DFT results

At the HSEsol level, Cs2 S1 Te2 (Pnma) shows a total magnetization per formula unit of 0.00 μB.
At the r2SCAN+D3 level, spinel ZnCr₂Se₄ (remark: D3 may have made this false) shows a total magnetization per formula unit of 6.00 μB.
According to DFT (r2SCAN), Sc4Ge2C (I4/mmm) has a total magnetization per formula unit of 0.00 μB.
At the r2SCAN+D3 level, Rh2Pt3Bi2Sb4 (P-3m1) shows a total magnetization per formula unit of 0.00 μB.
At the LAK level, Co1 In1 (Pm3̄m) (remark: another spin order may be lower) shows a total magnetization per formula unit of 1.21 μB.
At the r2SCAN+rVV10 level, Ag1 Si1 Te2 (P4₃2₁2) shows a total magnetization per formula unit of 0.00 μB.
At the DFT-PBE level, Mg1 Mn1 Te2 (Pmn2₁) (remark: not the ground state) shows a total magnetization per formula unit of 5.0 μB.
At the hybrid DFT (HSE06) level, Ca1 Ge1 Mg1 O4 (Pnma) shows a total magnetization per formula unit of 0.00 μB.
At the r2SCAN+rVV10 level, Br1 Gd1 O4 Sb2 (P2₁/c) shows a total magnetization per formula unit of 0.00 μB.
At the DFT (r2SCAN) level, Hg1 Mo1 O4 (C2/c) shows a total magnetization per formula unit of 0.00 μB.
According to rMS-RPBEl, Np1 Ru2 Si2 (I4/mmm) (remark: other calculations of this phase find no net moment) has a total magnetization per formula unit of 3.23 μB.
According to DFT (r2SCAN), Ba2 F4 Te1 Zn1 (Pmn2₁) has a total magnetization per formula unit of 0.00 μB.
At the r2SCAN+rVV10 level, Al1 In1 Mn1 Se4 (I4̄) shows a total magnetization per formula unit of 0.00 μB.
At the r2SCAN+rVV10 level, Se4 V2 Zr1 (Cm) shows a total magnetization per formula unit of 0.00 μB.
According to DFT (r2SCAN), TmVO4 (I41/a) (remark: 4f moments left out) has a total magnetization per formula unit of 0.00 μB.
According to DFT-PBE, Ca1 Zn1 (Pm3̄m) has a total magnetization per formula unit of 0.00 μB.